First-principles data

ZnSnBi2 (R3m); DFT (LDA); atomic volume: 33 A^3/atom
Pm-3m LaMg(110) on R-3c LaAlO3(10-14); r2SCAN+rVV10 (remark: this method failed a lab check: work of separation); work of separation W_sep: 2.38 J m-2